compound & symmetry & method & remark & result \\
\hline
Co$_2$ZnSi & Cmmm & DFT-PBEsol & doubtful: it relaxed to a cell whose proportions differ from the given one's by over 8% & unit cell volume (8 atoms) 86.32 Å³ \\
ThOS & P4/nmm & DFT-PBEsol & - & unit cell volume 103.8 Å³; number of atoms in the cell 6 \\
ZrGa$_2$In & P4/mmm & DFT (r2SCAN) & - & unit cell volume (4 atoms) 75.57 Å³ \\
RbPbThF7 & P21/m & DFT (r2SCAN) & - & unit cell volume (Z = 2) 349.6 Å³ \\
Te$_2$S & C2 & r2SCAN+rVV10 & - & unit cell volume 179.7 Å³; number of atoms in the cell 6 \\
pyrochlore Cd$_2$Os$_2$O$_7$ & - & DFT-PBEsol & - & unit cell volume (Z = 8) 1057 Å³ \\
RbLi3TiO4 & P-1, triclinic & DFT (r2SCAN) & - & unit cell volume (Z = 2) 204.1 Å³ \\
SrIr$_2$BeB & C2/c & DFT (r2SCAN) & - & unit cell volume (Z = 4) 324.2 Å³; volume per atom 16.21 Å³ \\
TaTiNb4Si4 & P4/m & DFT-PBEsol & - & unit cell volume 154.0 Å³; number of formula units Z 1 \\
ordered CdTe$_{0.25}$Se$_{0.75}$ & P$\bar{4}$3m & DFT (LDA) & - & unit cell volume 229.8 Å³; number of atoms in the cell 8 \\
UV$_2$O$_6$ & P$\bar{3}$1m & r2SCAN+rVV10 & - & unit cell volume (Z = 1) 102.3 Å³ \\
ordered In$_{0.5}$Al$_{1.5}$O$_3$ & Cm & MACE-MPA-0 (machine-learned potential) & - & unit cell volume (20 atoms) 207.9 Å³ \\
FeAl$_4$O$_7$ & Cmcm & PBE+U & - & unit cell volume 567.4 Å³; number of formula units Z 4; volume per atom 11.82 Å³ \\
Ba$_2$HgI$_6$ & P2$_1$/c & r2SCAN+rVV10 & - & unit cell volume (18 atoms) 735.8 Å³ \\
RuIr2Ge & Fm-3m & WC & - & unit cell volume (16 atoms) 230.1 Å³ \\
Li3Ni2F10 & P2 & r2SCAN+U & - & unit cell volume (Z = 1) 162.0 Å³ \\
Ca$_2$OsGaO$_6$ & Fm$\bar{3}$m & DFT (r2SCAN) & not the ground state & unit cell volume 460.4 Å³; number of atoms in the cell 40; volume per atom 11.51 Å³ \\
CaBiO2I & Cmcm & DFT (r2SCAN) & - & unit cell volume 434.6 Å³; number of atoms in the cell 20 \\
YNiAu$_4$ & F$\bar{4}$3m & SevenNet-l3i5 (machine-learned potential) & - & unit cell volume 468.6 Å³; number of atoms in the cell 24; volume per atom 19.52 Å³ \\
Na$_4$Co$_3$IrTe$_8$ & R$\bar{3}$m & r2SCAN+rVV10 & - & unit cell volume (hexagonal axes) 1344 Å³; number of atoms in the cell 48 \\
CsAu & Cmcm & DFT (r2SCAN) & - & unit cell volume (Z = 4) 321.0 Å³ \\
CsRbThGeS$_4$ & P2/m & DFT (r2SCAN) & - & unit cell volume (Z = 1) 235.3 Å³ \\
Ga$_4$PAs$_2$Sb & Amm2 & PET-OMat-S (machine-learned potential) & - & unit cell volume (16 atoms) 393.5 Å³ \\
MgLa$_2$VO$_6$ & R$\bar{3}$ & PBE+U & - & unit cell volume (hexagonal axes, Z = 3) 367.8 Å³ \\
CsNaCd$_3$O$_4$ & Cm & DFT (r2SCAN) & - & unit cell volume 314.8 Å³; number of formula units Z 2; volume per atom 17.49 Å³ \\
Ni4Ga3Ge & Im-3m & DFT (r2SCAN) & - & unit cell volume 192.2 Å³; number of atoms in the cell 16 \\
K$_3$W$_4$O$_{12}$ & Im$\bar{3}$m & DFT-PBE & - & unit cell volume (38 atoms) 485.5 Å³ \\
LiInH$_4$ & I4$_1$/a & DFT (r2SCAN) & - & unit cell volume (Z = 4) 271.4 Å³ \\
Mo$_6$MnFeAl$_4$C$_4$ & Cm & DFT-PBEsol & - & unit cell volume (32 atoms) 398.2 Å³ \\
CaAgF$_5$ & P2$_1$/c & DFT (r2SCAN) & - & unit cell volume 383.6 Å³; number of atoms in the cell 28 \\
BaCeO$_3$ & Pnma & DFT (r2SCAN) & - & unit cell volume 343.0 Å³; number of formula units Z 4 \\
PdAuAg2 & Pmm2 & PET-MAD-S 1.6 (machine-learned potential) & - & unit cell volume 67.29 Å³; number of formula units Z 1; volume per atom 16.82 Å³ \\